Computed values

At the r²SCAN+rVV10 shifted to the HSE06 gap level, h-boron nitride (P6_3/mmc, no. 194) shows an E_onset (direct absorption, α = 1/μm) of 6.05 eV, a calculated optical absorption onset relative to Eg of 0.53 eV, an E_onset (direct absorption, α = 10/μm) of 6.10 eV, a linear absorption coefficient (direct transitions, 589 nm) of 0.00 per μm and an ideal PCE at 0.5 μm absorber thickness (direct transitions only) of 0.0 %.